Calculated properties

| Compound | Symmetry | Case | Method | Calculated widest band gap in the vicinity of the Fermi level [eV] | Calculated highest occupied to lowest unoccupied eigenvalue gap [eV] | lab value |
|---|---|---|---|---|---|---|
| zinc-blende BP | F-43m | Cu substituting for B, with 6.25% copper | DSH | 1.054 | 0.000 | undoped BP (adamantine, F-43m): band gap 2.0 eV (300 K) |
| YSc2AlN4 | Cmmm | P substituting for N (next to 1 Al, 4 Sc and 1 Y), on 1 of 16 sublattice sites | r2SCAN+SOC | 0.278 | 0.278 | - |
| ZnIn2SiO6 | R-3 | - | HSE | 3.438 | 3.438 | - |
| CdIn2Se4 | Fmm2 | Sn substituting for In (site 2 of 2), on 1 of 8 sublattice sites | rVV10 | 0.445 | 0.000 | undoped CdIn2Se4 (α, P-42m): band gap 1.55 eV (indirect, photoconductivity) |